DFT results

According to r²SCAN, LaAgZn₂Al (Imm2) has a unscreened plasma energy of free electrons of 5.00 eV, a least unscreened plasma energy over polarisations of 4.77 eV, a lowest plasmon of 11.98 eV, a plasmonic quality −ε1/ε2 at 633 nm of 0.31, a sunlight absorbed by an opaque piece of 36 % and a daylight through a 10 nm film of 30 %. At the r²SCAN level, Ba₂Pt₈As (Amm2) shows a unscreened plasma energy of free electrons of 3.22 eV, a least unscreened plasma energy over polarisations of 2.53 eV, a plasmonic quality −ε1/ε2 at 633 nm of 0.17, a sunlight absorbed by an opaque piece of 40 %, a daylight through a 10 nm film of 23 % and a width of hyperbolic range of 0.00 eV. At the r²SCAN level, Y₈As₄P₃S (R-3m) shows a unscreened plasma energy of free electrons of 3.03 eV, a lowest plasmon of 0.89 eV, a width of clear window above plasmon of 0.39 eV, a sunlight absorbed by an opaque piece of 65 %, a daylight through a 10 nm film of 41 % and a width of hyperbolic range of 0.00 eV. According to r²SCAN, PdSi₂ (Cmce) has a unscreened plasma energy of free electrons of 4.93 eV, a least unscreened plasma energy over polarisations of 3.85 eV, a lowest plasmon of 19.99 eV, a sunlight absorbed by an opaque piece of 44 %, a daylight through a 10 nm film of 22 % and a width of hyperbolic range of 0.00 eV.